{"compound": "interface between Ni(111) and Sc2Si2O7(110) (thortveitite structure)", "method": "r2SCAN+rVV10", "equilibrium interfacial distance d_0 [Å]": 2.03}